Computed values

trigonal LiRhS2 in #164 | r²SCAN | r2SCAN gain in phonon thermal conductivity at 300 K with all elements monoisotopic 1.1 %